Simulation summary

Ca₅Al₂Sb₆ [Pbam, orthorhombic], missing calcium atom (v_Ca), 4g site at (0.17, 0.51, 0), under growth conditions most favorable to the defect by r²SCAN+rVV10 with HSE06 band edges (remark: further charges may be stable) => midgap formation energy 1.11 eV
Tm(SO₄)(OH) [P2₁/c, monoclinic] by r²SCAN => one-dimensional r.m.s. amplitude of vibration of thulium atoms at 298 K 0.073 Å, one-dimensional r.m.s. amplitude of vibration of hydrogen atoms at 298 K 0.155 Å, one-dimensional r.m.s. amplitude of vibration of sulfur atoms at 298 K 0.070 Å, one-dimensional r.m.s. amplitude of vibration of oxygen atoms at 298 K 0.096 Å
Y₆SeO₁₂ [R-3, rhombohedral], substitutional sulfur on the oxygen site (S_O), 18f lattice site located at 0.04, 0.18, 0.89 by r²SCAN with HSE06 band edges (remark: further charges may be stable) => (+3/+2) thermodynamic transition level above the valence band edge 0.48 eV, (+3/+2) thermodynamic transition level below the conduction band edge 3.44 eV, (+2/0) thermodynamic transition level above the valence band edge 1.51 eV, (+2/0) thermodynamic transition level below the conduction band edge 2.40 eV
Y₃Co₇Ga₂ [R-3m, rhombohedral] by r²SCAN => Ga 4p electron count per atom (filled states) 2.5, centroid of the occupied Ga 4p PDOS (EF = 0) -3.45 eV
ScTi₂TaC₄ [I4/mmm, tetragonal] by r²SCAN => unscreened intraband plasma energy 3.59 eV, lowest bulk plasmon energy 16.28 eV, solar absorptance αs (opaque) 50 %, luminous transmittance of a 10 nm thick film 28 %, width of the hyperbolic region 0.00 eV, average interband ε₂ between 800 and 2500 nm 26
MgMnInO4 [P4122] by r²SCAN+U shifted to the HSE06 gap => ordinary index no at 589 nm (E ⊥ c) 2.10, refractive index nc at 589 nm 1.97
PdSnTe₄ [P2/m, monoclinic] by r²SCAN+rVV10 => bulk elastic modulus 55 GPa
CaHg4F12 [I4/mmm] by r²SCAN => N_3d(EF) of Ca in states/(eV·Ca atom) 0.004, N_5d(EF) of Hg in states/(eV·Hg atom) 0.46, N_2p(EF) of F in states/(eV·F atom) 0.28
CaTlO3 [Pm-3m] by MACE-MPA-0 (machine-learned potential) => average volume per atom 15.4 Å^3/atom
CoCu [Pm-3m, cubic] by HISS (remark: doubtful; without LO-TO splitting) => highest Γ-point phonon frequency 228 cm-1
K₂SnHfSe₄ [P2/m, monoclinic], neutral missing potassium atom (v_K) (site 2 of 2), 32-atom host supercell by r²SCAN => theoretical largest spacing between adjacent energy levels near the Fermi level 0.349 eV, theoretical electronic gap between occupied and empty levels 0.000 eV
Hg₅ZnS₅Te [Cm, monoclinic] by PBEsol => min. optical phonon freq. at Γ (imag. as negative) -66.78 cm-1